Computed values

compound, symmetry, method, result
tetragonal Hf1 Rb4 Te4, #121, r2SCAN, cell volume 1066 Å³; number of atoms in the cell 18; volume per atom 59.23 Å³
CdZnSSe, P3m1, PET-OMAD-S (machine-learned potential), cell volume (8 atoms) 188.0 Å³
orthorhombic B4 Fe1 V2, #71, PBE, cell volume (Z = 2) 117.6 Å³; volume per atom 8.400 Å³
tetragonal Fe2 Ge2 Y1, #139, SevenNet-0 (machine-learned potential), cell volume 162.1 Å³; number of atoms in the cell 10